* Ba4 K5 Nb8 O30 Ru2 in No. 83: r2SCAN meta-GGA (remark: the magnetic order is undecided) lead of parallel spins over the best other order -4 meV per magnetic atom
* Co1 O7 Se1 W1 in No. 31: r²SCAN+U+rVV10 lead of parallel spins over the best other order -9 meV per magnetic atom
* Ag24 Ca7 F48 Li1 in No. 35: r2SCAN meta-GGA (remark: the magnetic order is undecided) lead of parallel spins over the best other order -3 meV per magnetic atom